crystal  symmetry  case  functional  remark  result
GeSc2Te4  R3m, No. 160  -  r²SCAN+rVV10  -  lattice constant a 4.081 Å; lattice constant c 43.07 Å; density 5.397 g/cm³; mean distance to the nearest neighbour 2.842 Å
BaRu3O12  R3c  -  r2SCAN meta-GGA  -  site moments (Ru) 0.25 μB
Fe7Ni2  Fmmm  -  r2SCAN meta-GGA  -  net moment 2.32 μB per atom
NbZnAl2  I-4m2, No. 119  -  r2SCAN meta-GGA  -  electrons per atom (filled shells, Nb 4d) 4.8; band centre from the Fermi level (filled shells, Nb 4d) -1.83 eV; electrons per atom (filled shells, Zn 3d) 9.9; band centre from the Fermi level (filled shells, Zn 3d) -7.16 eV; electrons per atom (filled shells, Al 3p) 2.3; band centre from the Fermi level (filled shells, Al 3p) -3.23 eV
spinel ZnCr2S4  -  -  r²SCAN+D4  -  calculated least direct gap 1.03 eV
Rb3Sr2PtO6  C2/m, No. 12  -  r2SCAN meta-GGA  -  electron mass (along b) 13 m_e; electron mass (at 6° from a) 23 m_e
RuSb4  C2/c, No. 15  -  r²SCAN+rVV10  -  field gradient Vzz (Ru) 3.04 ×10²¹ V/m²; field gradient's asymmetry (Ru) 0.10; quadrupole coupling size (Ru) 33.8 MHz; highest NQR line (Ru) 10.1 MHz
HgCd3S4  P-43m  electrons  r²SCAN + spin-orbit coupling  -  highest power factor over relaxation time (300 K) 1.4 ×10¹⁰ W/(m K² s); highest power factor over relaxation time (600 K) 3.8 ×10¹⁰ W/(m K² s); highest power factor over relaxation time (900 K) 6.9 ×10¹⁰ W/(m K² s)
Pt7AlSn2  I4/mmm, No. 139  -  r2SCAN meta-GGA  -  interband ε2 (3 eV) 14; interband ε2 (5 eV) 6.9
stannite Ag2CdSnSe4  -  -  r²SCAN + spin-orbit coupling  The undoped crystal's own electrons and holes change the coefficient by 10 μV/K or more up to 10¹⁸ per cm³ at 300 K, up to 10¹⁹ at 600 K and up to 10²⁰ at 900 K, and the second set's often at heavier doping and lower temperature too. Those values, of which some even have their sign reversed, hang on the gap, and on giving electrons and holes the same relaxation time. r2SCAN usually makes a gap too narrow. HSE06 gives these bands a gap of 0.65 eV  undoped carriers of each sign (300 K) 1.5e+17 per cm³; undoped carriers of each sign (600 K) 2e+18 per cm³; undoped carriers of each sign (900 K) 7.3e+18 per cm³
ScSnO2  R-3m, No. 166  -  phonons alone in PBEsol, at 300 K  -  mean free path of electrons at 300 K 17.4 nm
C2H16N4O18P2U2  P-1  -  HSE06 hybrid DFT  -  calculated least direct gap 4.72 eV; calculated band gap with spin-orbit coupling 4.49 eV; calculated least direct gap with spin-orbit coupling 4.49 eV
TlSr2YBr8  P2/m, No. 10  -  r²SCAN+rVV10  -  energy above hull 71 meV/atom; cohesive energy 3.89 eV/atom; density 4.19 g/cm³; formation energy with spin-orbit coupling -2.007 eV/atom
Mg2Ir5PtB2  P4/mbm, No. 127  -  r2SCAN meta-GGA  -  mean Bader charge (Mg) 1.66 e; mean Bader charge (Ir) -0.66 e; mean Bader charge (Pt) -0.35 e; mean Bader charge (B) 0.17 e
Co2MnS4  Imma, No. 74  -  r2SCAN meta-GGA  metallic, and in good metals electrons carry most of the heat  bulk over shear modulus 1.81; longitudinal sound speed 5.76 km/s; transverse sound speed 3.25 km/s; mean sound speed 3.61 km/s; Debye temperature 427 K; minimum lattice thermal conductivity 1.1 W/(m K)
inverse spinel NiAl2O4  P4122, No. 91  -  HSE06 hybrid DFT  -  sizes of the largest moments within atomic spheres (Ni) 1.70 μB
NaCuSnS3  P21/m  -  r2SCAN meta-GGA  -  calculated least direct gap 0.21 eV; calculated band gap with spin-orbit coupling 0.21 eV
Sr2Mg2P3  C2/m, No. 12  -  r2SCAN meta-GGA  -  volume 24.1 Å³ per atom
Ω-U2Mo  -  -  r2SCAN meta-GGA  -  phonon-limited resistivity at 300 K along the best direction in r2SCAN 43.81 μΩ cm; ratio of the highest to the lowest resistivity by direction in r2SCAN 1.36; phonon-limited resistivity at 77 K by Ziman's formula in r2SCAN 10.58 μΩ cm; rise of the phonon-limited resistivity with temperature at 300 K in r2SCAN 0.347 % per K; Drude lifetime of the electrons at 300 K in r2SCAN 6.8 fs; plasma energy in r2SCAN 3.67 eV
SrSn2S3  P21/c, No. 14  -  HSE06 hybrid DFT  -  calculated least direct gap 1.57 eV; calculated band gap with spin-orbit coupling 1.41 eV; calculated least direct gap with spin-orbit coupling 1.52 eV
ZnTe  -  -  the study of doping limits (r²SCAN, against HSE06's band edges)  -  n-type doping limit below the conduction-band bottom 0.37 eV; p-type doping limit above the valence-band top -0.57 eV
Ta2RhPt  I4/mmm  -  r2SCAN meta-GGA  -  states at the Fermi level 0.62 per eV per atom
SrPb2Te3  P-3m1, No. 164  -  rVV10+SOC  -  mean electron mass 0.08 electron masses
amorphous Zr75Al13Si12 oxide  -  -  r²SCAN+rVV10  a learned potential made the glass; this method failed its lab check; its conductivities tend to be low  Allen-Feldman thermal conductivity at 300 K 0.992 W/(m K); thermal diffusivity at 300 K 0.404 mm²/s